First-principles data

hybrid DFT (HSE06) predicts that NbO6PbTa (Cm) (remark: doubtful: it includes the strain energy of another functional's geometry) has a mixing energy relative to PbNb2O6 and PbTa2O6 in the C2/m structure of -1.420 meV/atom.